{"formula": "orthorhombic Mo2N4TaW", "sg": "Amm2", "xc": "PET-OMat-S (machine-learned potential)", "unit-cell volume (Z = 2) [Å³]": 166.7}
{"formula": "tetragonal AgAlMg2Se4", "sg": "I-42m", "xc": "MACE-MPA-0 (machine-learned potential)", "unit-cell volume (16 atoms) [Å³]": 418.6}